DFT results

Within r²SCAN, MnCo₅ (space group Cmmm, no. 65) is found to have an absorptive part ε2 of the interband dielectric function averaged from 800 to 2500 nm of 25.